Simulation summary

crystal & symmetry & system & functional & remark & result \\
\hline
Co4Mn3Fe & Im-3m & - & PET-OMat-S (machine-learned potential) & - & bulk modulus 148 GPa \\
monoclinic C12H15BrN2O2 & No. 11 & - & r2SCAN+rVV10 & - & bulk modulus 13 GPa \\
monoclinic In1 O6 Ta1 V1 & No. 15 & - & r2SCAN+U shifted to the HSE06 gap & - & refractive index at 589 nm (at 15° from c) 2.15; refractive index at 589 nm (along b) 2.31; refractive index at 589 nm (at 16° from a) 2.38 \\
tetragonal thulium oxyiodide & No. 129 & at 300 K & r2SCAN+rVV10 & - & median free path (heat carriers) 13 nm; median speed (heat carriers) 2.2 km/s; median lifetime (heat carriers) 6.3 ps \\
LaFeTeO6 & P-31c & - & r²SCAN & - & density 5.68 g/cm³; energy above competing phases -22 meV/atom; cohesive energy 5.21 eV/atom \\
LuFeBC & Pmc21 & - & r²SCAN & - & shear modulus 99 GPa; Young's modulus 244 GPa \\
tetragonal Pt6 Rh1 Sc1 & No. 123 & - & r²SCAN & - & permittivity at 633 nm (ε1) -0.91; permittivity at 633 nm (ε2) 29 \\
tetragonal V4 Zn5 & No. 139 & - & r²SCAN & - & bulk modulus 114 GPa \\
K3Na2LiTeO6 & Cc & - & r²SCAN & - & electron Frohlich coupling 3.49; electron polaron binding 147 meV; electron polaron mass 1.0 m_e; hole Frohlich coupling 13.4; mean longitudinal polar phonon 40 meV \\
half-Heusler TaPtGa & - & point defect C_Ga, in the growth that favours it most & r2SCAN with HSE06 band edges & further charges may be stable & formation energy with Fermi level at valence band top (charge +1) 4.69 eV; formation energy with Fermi level at valence band top (charge 0) 5.96 eV; formation energy with Fermi level at valence band top (charge -1) 6.86 eV; formation energy with Fermi level at valence band top (charge -2) 7.81 eV; formation energy with Fermi level at valence band top (charge -3) 8.90 eV \\
hexagonal Ge1 Pd1 V1 & No. 189 & - & LDA & not the ground state & density of states within about 0.2 eV of the Fermi level 1.046 states/eV per atom; spin polarisation near the Fermi level 28.99 %; largest spin moment on one atom 0.957 μB \\
Ti3Fe4Si4 & Immm & - & r²SCAN & - & resistivity times mean free path along worst axis 29.1 ×10⁻¹⁶ Ω m² \\